amorphous 46GeO2-54TeO2 (mol%) was studied in r2SCAN+rVV10 (remark: a learned potential made the glass; this method failed its lab check; its conductivities tend to be low), where its κ at 300 K in the Allen-Feldman model equals 0.508 W/m-K and its thermal diffusivity at 300 K equals 0.246 mm²/s.
amorphous H50B20N18C12 (1.810 g/cc) was studied in r2SCAN+rVV10 (remark: a learned potential made the glass; the glass is under strong stress; this method failed its lab check; its conductivities tend to be low), where its κ at 300 K in the Allen-Feldman model equals 1.00 W/m-K and its thermal diffusivity at 300 K equals 0.459 mm²/s.
amorphous As26Se43S31 was studied in r2SCAN+rVV10 (remark: a learned potential made the glass; this method failed its lab check; its conductivities tend to be low), where its κ at 300 K in the Allen-Feldman model equals 0.139 W/m-K and its thermal diffusivity at 300 K equals 0.102 mm²/s.
amorphous 39.2SiO2-18.2B2O3-16.9Al2O3-25.7GeO2 (mol%) was studied in r2SCAN+rVV10 (remark: a learned potential made the glass; this method failed its lab check; its conductivities tend to be low), where its κ at 300 K in the Allen-Feldman model equals 0.733 W/m-K and its thermal diffusivity at 300 K equals 0.390 mm²/s.
amorphous Si86Y14 oxynitride with 72% N was studied in r2SCAN+rVV10 (remark: a learned potential made the glass; this method failed its lab check; its conductivities tend to be low), where its κ at 300 K in the Allen-Feldman model equals 1.09 W/m-K and its thermal diffusivity at 300 K equals 0.530 mm²/s.
Within r2SCAN+rVV10, an amorphous solid of 80.0% TeO2, 10.0% Li2O, 10.0% Nb2O5 by moles (remark: a learned potential made the glass; this method failed its lab check; its conductivities tend to be low) is found to have a κ at 300 K in the Allen-Feldman model of 0.535 W/m-K and a thermal diffusivity at 300 K of 0.255 mm²/s.
amorphous Si0.84Zr0.16O1.24N0.507 was studied in r2SCAN+rVV10 (remark: a learned potential made the glass; this method failed its lab check; its conductivities tend to be low), where its κ at 300 K in the Allen-Feldman model equals 0.886 W/m-K and its thermal diffusivity at 300 K equals 0.465 mm²/s.
Within r2SCAN+rVV10, amorphous Ge23Sb20S38Te19 (remark: a learned potential made the glass; this method failed its lab check; its conductivities tend to be low) is found to have a κ at 300 K in the Allen-Feldman model of 0.164 W/m-K and a thermal diffusivity at 300 K of 0.123 mm²/s.
Within r2SCAN+rVV10, amorphous Zr50Bi30Ti20 oxide (remark: a learned potential made the glass; this method failed its lab check; its conductivities tend to be low) is found to have a κ at 300 K in the Allen-Feldman model of 0.765 W/m-K and a thermal diffusivity at 300 K of 0.332 mm²/s.
Within r2SCAN+rVV10, amorphous Ge5Te81Se14 (remark: a learned potential made the glass; this method failed its lab check; its conductivities tend to be low) is found to have a κ at 300 K in the Allen-Feldman model of 0.139 W/m-K and a thermal diffusivity at 300 K of 0.122 mm²/s.